Calculated properties

Q: What does r2SCAN+rVV10 give for GaP (110) (F$\bar{4}$3m) deposited on Si$_{3}$Ge (112) (P$\bar{4}$m2) [diamond structure (110)], coincidence cell 3?
A: The separation work is 1.92 J m⁻², the d$_{min}$ across the interface is 2.29 Å and the interface dipole Δ is -0.13 eV.

Task: estimate the r2SCAN+rVV10 result for Ta$_{2}$AlC (0001) (P6$_{3}$/mmc) deposited on MgIn$_{2}$S$_{4}$ (100) (Fd$\bar{3}$m) (remark: this method failed a lab check: work of separation).
Answer: separation work 2.78 J m⁻²

Task: estimate the r2SCAN+rVV10 result for AlTi$_{4}$N$_{3}$ (0001) (P6$_{3}$/mmc) deposited on V$_{2}$C (010) (Pbcn).
Answer: separation work 4.98 J m⁻², minimum atom–atom distance between film and substrate 2.20 Å and work function of AlTi$_{4}$N$_{3}$ minus that of V$_{2}$C 1.26 eV

Task: estimate the r2SCAN+rVV10 result for P-6m2 WN(10-12) on R-3m RbErS2(0001) (remark: this method failed a lab check: work of separation).
Answer: separation work 0.326 J m⁻²

Task: estimate the r2SCAN+rVV10 result for a film of Cu (111) on ZnO (11$\bar{2}$0) (wurtzite structure) (remark: this method failed a lab check: a work of adhesion's change between two substrates).
Answer: ideal work of separation (W$_{sep}$) 1.43 J m⁻², work of adhesion W$_{ad}$ (at most 2γ_metal) 1.43 J m⁻² and contact angle θ 103 degrees

Q: What does r2SCAN+rVV10 give for Fm-3m TiN(100) on Fm-3m CaSe(100), fit 2 (remark: this method failed a lab check: work of separation)?
A: The separation work is 0.586 J m⁻².

Task: estimate the r2SCAN+rVV10 result for a film of Cu$_{3}$Au (111) on V-terminated VB$_{2}$ (0001) (aluminium diboride structure).
Answer: ideal work of separation (W$_{sep}$) 3.97 J m⁻², work of adhesion W$_{ad}$ (at most 2γ_metal) 3.26 J m⁻², contact angle θ 0 degrees and film–substrate separation 2.04 Å

Q: What does r2SCAN+rVV10 give for CaZrO$_{3}$ (010) (Pnma) deposited on SiGe (110) (F$\bar{4}$3m), coincidence cell 2?
A: The separation work is 1.42 J m⁻², the minimum atom–atom distance between film and substrate is 1.70 Å and the interface dipole Δ is -1.75 eV.